Computed values

crystal & space group & functional & remark & result \\
\hline
monoclinic C4MoTi2Zr2 & Cm & MACE-MPA-0 (machine-learned potential) & - & conventional cell volume 226.3 Å³; number of atoms in the cell 18 \\
RhPd15Cu4 & P4/mmm & DFT (r2SCAN) & - & conventional cell volume 285.4 Å³; number of atoms in the cell 20 \\
hexagonal Ir2Ti3Zn3 & P-62m & DFT (r2SCAN) & - & cell volume V 125.0 Å³; number of atoms in the cell 8 \\
rhombohedral Ga2GeSi2Te3 & R3m & optB86b-vdW & - & volume of the unit cell (hexagonal axes) 667.9 Å³; number of formula units Z 3 \\
monoclinic Pu2Rb3Te6U & C2/m & r²SCAN+rVV10 & - & cell volume V (24 atoms) 930.0 Å³ \\
Y2CrIr3 & R-3m & DFT (r2SCAN) & - & conventional cell volume (hexagonal axes, 18 atoms) 318.6 Å³; volume per atom 17.70 Å³ \\
tetragonal Ge2Li4PdZn & P-4m2 & DFT (r2SCAN) & - & conventional cell volume 111.3 Å³; number of atoms in the cell 8 \\
orthorhombic MnO4Ru & Cmmm & DFT (PBE) & doubtful & cell volume V 121.2 Å³; number of formula units Z 2 \\
orthorhombic Ba3O3Si & Cmcm & DFT (r2SCAN) & - & unit cell volume 1228 Å³; number of formula units Z 8 \\
rhombohedral IrPt2Rh & R3m & DFT (r2SCAN) & - & volume of the unit cell (hexagonal axes, 12 atoms) 175.7 Å³ \\
rhombohedral CuGeO4Zn2 & R3m & DFT (PBE) & - & cell volume (hexagonal axes, Z = 3) 304.6 Å³; volume per atom 12.69 Å³ \\
orthorhombic AlLa2Pt & Amm2 & DFT (r2SCAN) & - & unit-cell volume (8 atoms) 217.4 Å³ \\
IrSiGe & Pmn21 & DFT-LDA & - & unit cell volume (Z = 2) 96.19 Å³ \\
Ag20Bi2RhThF32 & I-42m & DFT (r2SCAN) & - & unit cell volume (Z = 2) 1658 Å³ \\
MoVSe4 & P-6m2 & rev-vdW-DF2 & - & unit cell volume (6 atoms) 121.6 Å³; volume per atom 20.27 Å³ \\
rhombohedral CuS3TmZn & R3m & r²SCAN+rVV10 & - & conventional cell volume (hexagonal axes, Z = 6) 696.2 Å³ \\